DFT results

compound, symmetry, theory, magnetisation [T], spin polarisation at Fermi level [%]
CMg2Y3, Cmmm, r2SCAN meta-GGA, 0.12, -26
GeLa2Zn3, Fmmm, r2SCAN meta-GGA, 0.071, 34